Q: What does r²SCAN give for monoclinic CaZnGa in C2/m?
A: The formation energy is -0.48 eV/atom.

Task: estimate the LAK result for trigonal MgSn2O3 in P3m1.
Answer: calculated smallest direct gap 1.821 eV

Q: What does PET-OMat-S (machine-learned potential) give for monoclinic CdZn4S2Te3 in Cm (remark: without LO-TO splitting)?
A: The highest zone-center phonon frequency is 290 cm-1.

Task: estimate the r²SCAN+rVV10 result for tetragonal Ba2CaAu3Bi4 in P-4m2.
Answer: shear modulus 19.2 GPa, Young's modulus 51.5 GPa, Poisson ratio 0.34, density 9.60 g/cm³, hydrostatic bulk modulus 53.4 GPa and universal anisotropy index 0.03

Task: estimate the PET-MAD (a learned potential that was trained on r²SCAN), at its own relaxed structure and not DFT's result for orthorhombic SbO2 in Pna21.
Answer: formation energy -1.47 eV/atom
In the lab, it shows a formation enthalpy of -907.5 kJ/mol for Sb2O4, or -1.568 eV/atom (cervantite, 298.15 K).

Task: estimate the HSE result for Cs2TlBr3 in C2/m.
Answer: calculated band gap 4.57 eV

Q: What does HSE06+SOC give for the InAlAs (In fraction 0.0625)/AlAsSb (Sb fraction 0.875) heterojunction grown on InP(001)?
A: The electron barrier from the first layer into the second is 0.256 eV, the hole barrier from the first layer into the second is -0.739 eV, the calculated first layer's gap is 1.66 eV and the calculated second layer's gap is 1.18 eV.

Task: estimate the r²SCAN result for Mg3AgZn8 in P3m1.
Answer: width of hyperbolic range 0.00 eV and mean interband ε2 from 800 to 2500 nm 56

Q: What does rVV10 give for orthorhombic LaGaO3 in Pnma?
A: The calculated band gap is 3.09 eV.
Experimentally, it has a band gap of 4.4 eV (orthorhombic perovskite).

Q: What does GGA-PBEsol give for CoNi2Si6 in Cmcm?
A: The formation energy is -0.53 eV/atom.

Task: estimate the r²SCAN result for trigonal PdTiTeO6 in P-31c.
Answer: rms displacement along one axis at 298 K (Pd) 0.069 Å, rms displacement along one axis at 298 K (Ti) 0.075 Å, rms displacement along one axis at 298 K (Te) 0.061 Å and rms displacement along one axis at 298 K (O) 0.078 Å

Q: What does r²SCAN+rVV10 shifted to the HSE06 gap give for monoclinic C6H6MnN4S2 in P21/c?
A: The onset of direct absorption at 1 per μm is 4.50 eV, the calculated onset above band gap is 0.03 eV, the onset of direct absorption at 10 per μm is 4.69 eV, the direct absorption at 589 nm is 0.00 per μm and the efficiency of an ideal solar cell 0.5 μm thick by direct absorption is 0.0 %.

Q: What does r²SCAN give for Fe3Ge in Pmmn?
A: The field gradient Vzz (Ge) is 0.17 ×10²¹ V/m², the field gradient's asymmetry (Ge) is 0.90, the quadrupole coupling size (Ge) is 0.793 MHz and the highest NQR line (Ge) is 0.123 MHz.

Task: estimate the r²SCAN+rVV10 result for orthorhombic Ba2ZnSb in Amm2.
Answer: resistivity times mean free path along worst axis 193 ×10⁻¹⁶ Ω m² and spin polarisation of current 9 %

Q: What does r²SCAN give for tetragonal La2Ni4As3P in P-4m2 (remark: metallic, and in good metals electrons carry most of the heat)?
A: The bulk over shear modulus is 2.05, the longitudinal sound speed is 5.21 km/s, the transverse sound speed is 2.83 km/s, the mean sound speed is 3.16 km/s, the Debye temperature is 368 K and the minimum lattice thermal conductivity is 0.93 W/(m K).

Q: What does r²SCAN give for monoclinic Ga2S3 in Cc (temp. 300 K)?
A: The lattice thermal conductivity (a) is 8.0 W/(m K), the lattice thermal conductivity (b) is 6.4 W/(m K) and the lattice thermal conductivity (c) is 11 W/(m K).

Task: estimate the r²SCAN result for Rb2Ga2O(PO4)2 in P-1.
Answer: formation energy -2.35 eV/atom

Task: estimate the r²SCAN result for the (100) face of monoclinic BiAlSiO5 in P21/c.
Answer: surface energy 0.91 J/m2

Task: estimate the r²SCAN result for Ge in place of Ga at the interface of Au(001) on GaAs(001) (1.56×10¹⁴ per cm²) (remark: an idealized interface; this method failed its lab check on Si and Ge).
Answer: electron barrier 0.47 eV and hole barrier 0.49 eV

Task: estimate the r²SCAN+U+rVV10 shifted to the HSE06 gap result for VI2 in R-3m.
Answer: refractive index at long wavelengths 2.14, electronic permittivity 4.59, refractive index at 589 nm 2.22, birefringence at long wavelengths 0.078, birefringence at 589 nm 0.093 and Abbe number 21

Task: estimate the r²SCAN result for monoclinic FeNiGe in P21/m.
Answer: resistivity times mean free path along worst axis 19.5 ×10⁻¹⁶ Ω m² and spin polarisation of current 49 %

Q: What does r²SCAN give for HfNiP in P-6m2?
A: The shear modulus is 103 GPa, the Young's modulus is 262 GPa, the Poisson ratio is 0.28, the density is 10.4 g/cm³, the hydrostatic bulk modulus is 190 GPa and the universal anisotropy index is 0.12.

Q: What does r²SCAN with HSE06 band edges give for As on Si's site in KSi2P3 in C2/c (site 8f at 0.22 0.44 0.63)?
A: The transition level above valence band (+1/0) is 1.39 eV and the transition level below conduction band (+1/0) is 0.29 eV.

Q: What does HSE give for orthorhombic CaSiO3 in Imma?
A: The calculated least direct gap is 5.99 eV and the calculated band gap with spin-orbit coupling is 5.99 eV.

Task: estimate the r²SCAN result for orthorhombic PbSi3CGe3 in Amm2 ((010)-plane biaxial strain: +0.75%) (remark: without LO-TO splitting).
Answer: highest zone-center phonon frequency 607 cm-1

Q: What does r²SCAN give for the (101) face of tetragonal HfTiCu in P4/mmm (film thickness 11.7 Å)?
A: The mean distance to the nearest neighbour is 2.715 Å, the distance between the film's outermost nuclei is 10.54 Å and the shortest distance between two atoms is 2.625 Å.

Task: estimate the r²SCAN result for orthorhombic Pd3Cu2Al in Cmmm.
Answer: absorption of a small sphere in water (400 to 700 nm) 22 μm²/μm³ and absorption of a small sphere in water (700 to 1350 nm) 4.9 μm²/μm³

Q: What does r²SCAN give for monoclinic CdGeO3 in C2/c?
A: The shear modulus is 40 GPa and the Young's modulus is 108 GPa.

Q: What does r²SCAN+U give for monoclinic MgCrP2O7 in C2?
A: The distance to the next valence band of its spin is 0.61 eV.

Task: estimate the r²SCAN result for the (20-21) surface of Hf3ZrN4 in P-6m2.
Answer: surface energy 2.24 J/m2

Q: What does r²SCAN-L give for cubic Sc2Pd6B in Fm-3m?
A: The formation energy is -0.74 eV/atom.

Q: What does r²SCAN give for monoclinic BiMgS2Br in C2/m?
A: The volume is 24.1 Å³/atom.